Computed values

Calculations on tetragonal Ag2PtIn in P4/mmm, No. 123 with r²SCAN yield an Im ε_inter at ħω = 0.5 eV of 93, an Im ε_inter at ħω = 0.75 eV of 35, an Im ε_inter at ħω = 1 eV of 16, an Im ε_inter at ħω = 1.25 eV of 10, an Im ε_inter at ħω = 1.5 eV of 7.7 and an Im ε_inter at ħω = 2 eV of 8.8.

Calculations on cubic Ba3Rh4In4 in I-43m, No. 217 with r²SCAN yield an Im ε_inter at ħω = 3 eV of 8.4 and an Im ε_inter at ħω = 5 eV of 5.0.

Calculations on tetragonal ScPt4ZnGa2 in P4/mmm, No. 123 with r²SCAN yield an Im ε_inter at ħω = 0.5 eV of 26, an Im ε_inter at ħω = 0.75 eV of 20, an Im ε_inter at ħω = 1 eV of 20, an Im ε_inter at ħω = 1.25 eV of 25, an Im ε_inter at ħω = 1.5 eV of 21 and an Im ε_inter at ħω = 2 eV of 14.

With r²SCAN, we obtain for trigonal SrScPt2Zn2 in P-3m1, No. 164 an Im ε_inter at ħω = 3 eV of 12 and an Im ε_inter at ħω = 5 eV of 5.0.

Calculations on Ca2Pt3CuGe4 in P-4m2 with r²SCAN yield an Im ε_inter at ħω = 3 eV of 5.4 and an Im ε_inter at ħω = 5 eV of 6.3.

Calculations on monoclinic Pd8AsTe2 in C2/m, No. 12 with r²SCAN yield an Im ε_inter at ħω = 3 eV of 12 and an Im ε_inter at ħω = 5 eV of 6.1.

With r²SCAN, we obtain for LaVSn3 in P63/mmc an Im ε_inter at ħω = 3 eV of 18 and an Im ε_inter at ħω = 5 eV of 8.5.

With r²SCAN, we obtain for tetragonal La3Pd2Cu in P4/mmm, No. 123 an Im ε_inter at ħω = 3 eV of 9.2 and an Im ε_inter at ħω = 5 eV of 9.3.

Calculations on DyAgSb2 in P4/nmm with r²SCAN yield an Im ε_inter at ħω = 3 eV of 15 and an Im ε_inter at ħω = 5 eV of 8.7.

With r2SCAN+rVV10, we obtain for RhRuTe6 in P-1 an Im ε_inter at ħω = 0.5 eV of 22, an Im ε_inter at ħω = 0.75 eV of 25, an Im ε_inter at ħω = 1 eV of 25, an Im ε_inter at ħω = 1.25 eV of 22, an Im ε_inter at ħω = 1.5 eV of 24 and an Im ε_inter at ħω = 2 eV of 24.

With r²SCAN, we obtain for tetragonal Y2Cu4ZnSi3 in P-4m2, No. 115 an Im ε_inter at ħω = 0.5 eV of 74, an Im ε_inter at ħω = 0.75 eV of 39, an Im ε_inter at ħω = 1 eV of 22, an Im ε_inter at ħω = 1.25 eV of 18, an Im ε_inter at ħω = 1.5 eV of 15 and an Im ε_inter at ħω = 2 eV of 12.

Calculations on tetragonal Ca2ScAu4Ga3 in P-4m2, No. 115 with r²SCAN yield an Im ε_inter at ħω = 0.5 eV of 80, an Im ε_inter at ħω = 0.75 eV of 62, an Im ε_inter at ħω = 1 eV of 36, an Im ε_inter at ħω = 1.25 eV of 22, an Im ε_inter at ħω = 1.5 eV of 22 and an Im ε_inter at ħω = 2 eV of 14.